Bi2SiO5 in Cmc21 by SevenNet-l3i5+D3(BJ) (machine-learned potential) -> unit cell volume 445.3 Å³, number of formula units Z 4
Al1 La1 S3 in I-4m2, no. 119 by PBE+D3(BJ) -> unit cell volume 255.1 Å³, number of formula units Z 2
Co1 Fe6 Mn1 Ni16 in Cmmm, no. 65 by PBEsol -> unit cell volume 512.2 Å³, number of formula units Z 2
Ag1 Br6 Na2 Y1 in Fm-3m, no. 225 by MACE-MPA-0 (machine-learned potential) -> unit cell volume 1429 Å³, number of formula units Z 4, volume per atom 35.72 Å³
Ag2 Ge1 Mg1 Se2 Te2 in C2, no. 5 by r2SCAN+SOC -> unit cell volume 460.9 Å³, number of atoms in the cell 16
Fe1 Nb1 Ta1 in Fmmm, no. 69 by HSE06 -> unit cell volume (Z = 8) 369.0 Å³
Rb2Te5 in C2/m by r2SCAN+rVV10 -> unit cell volume 541.5 Å³, number of formula units Z 2
Sc7O6N2 in Fm-3m by r²SCAN -> unit cell volume (60 atoms) 694.8 Å³, volume per atom 11.58 Å³
cobalt metaborate in Pc, no. 7 by r2SCAN+U -> unit cell volume (14 atoms) 118.3 Å³
mercury dihydride in P42/mnm, no. 136 by r²SCAN -> unit cell volume 97.88 Å³, number of formula units Z 2, volume per atom 16.31 Å³
face-centered cubic platinum by PW91 -> unit cell volume (4 atoms) 62.72 Å³
YPt5Al2 in I4/mmm by r²SCAN -> unit cell volume (Z = 2) 252.6 Å³
ordered Ta0.5Nb0.5C in P-6m2, no. 187 by MACE-MPA-0 (machine-learned potential) -> unit cell volume 93.68 Å³, number of atoms in the cell 8
C3 Cl8 Hf3 Ta1 V3 in P3m1, no. 156 by r²SCAN -> unit cell volume (Z = 1) 332.3 Å³
ordered Cd0.25Zn0.75S in P-43m, no. 215 by PET-MAD-S 1.6 (machine-learned potential) -> unit cell volume (8 atoms) 167.4 Å³
HfNi2Si2 in P4/nmm by PBEsol -> unit cell volume (Z = 2) 131.9 Å³
Pt3Hg3Ga2 in Pmm2 by PET-OMat-S (machine-learned potential) (remark: doubtful: it relaxed to a cell whose proportions differ from the given one's by over 8%) -> unit cell volume (8 atoms) 166.4 Å³
Ge3 Ir4 Mg1 Y2 in P-4m2, no. 115 by r²SCAN -> unit cell volume (Z = 1) 179.6 Å³
Ba2 La1 N2 in R-3m, no. 166 by r2SCAN+rVV10 -> unit cell volume (hexagonal axes, Z = 3) 407.7 Å³
barium hexafluoroplatinate in R-3, no. 148 by PBE -> unit cell volume (hexagonal axes) 438.6 Å³, number of atoms in the cell 24
B1 C1 Fe1 Sc1 in P4mm, no. 99 by PBEsol -> unit cell volume 84.69 Å³, number of formula units Z 2
Pd3 Pt3 Y2 in Pmmm, no. 47 by r²SCAN -> unit cell volume (8 atoms) 137.5 Å³, volume per atom 17.19 Å³
C3 Ca2 Mg1 O9 in P31c, no. 159 by r²SCAN -> unit cell volume 337.2 Å³, number of formula units Z 2, volume per atom 11.24 Å³
Ag1 Nb2 S4 in P3m1, no. 156 by rev-vdW-DF2 -> unit cell volume 131.0 Å³, number of atoms in the cell 7, volume per atom 18.71 Å³